Computed values

At the DFT (r2SCAN) level, Ca3Cd4ZnO8 (No. 12) shows a Zn–O nearest-neighbor distance of 2.17 Å, a Cd–O nearest-neighbor distance of 2.25 Å and a Ca–O nearest-neighbor distance of 2.33 Å.

At the r2SCAN+rVV10 level, K6H2Cl3F (No. 12) shows a K–F nearest-neighbor distance of 2.76 Å, a K–H nearest-neighbor distance of 2.83 Å and a K–Cl nearest-neighbor distance of 3.04 Å.

According to DFT (r2SCAN), La2Zn5Al (No. 63) has a first-neighbor distance r(Zn–Zn) of 2.55 Å, a Zn–Al nearest-neighbor distance of 2.56 Å and a La–Zn nearest-neighbor distance of 3.14 Å.

At the DFT (r2SCAN) level, Ge5SeS4 (No. 12) shows a Ge–S nearest-neighbor distance of 2.58 Å and a Ge–Se nearest-neighbor distance of 2.76 Å.

According to r2SCAN+rVV10, V2MoSe6 (No. 12) has a V–Se nearest-neighbor distance of 2.40 Å and a Mo–Se nearest-neighbor distance of 2.55 Å.

At the r2SCAN+U level, Cs2NaV3F12 (No. 148) shows a V–F nearest-neighbor distance of 1.88 Å, a Na–F nearest-neighbor distance of 2.29 Å and a Cs–F nearest-neighbor distance of 3.08 Å.

At the r2SCAN+U level, langasite Ba3Co3(TeO6)(PO4)2 shows a P–O nearest-neighbor distance of 1.53 Å, a Co–O nearest-neighbor distance of 1.92 Å, a Te–O nearest-neighbor distance of 1.93 Å and a Ba–O nearest-neighbor distance of 2.63 Å.

At the DFT (r2SCAN) level, Ac3O4Br (No. 63) shows an Ac–O nearest-neighbor distance of 2.41 Å and an Ac–Br nearest-neighbor distance of 3.44 Å.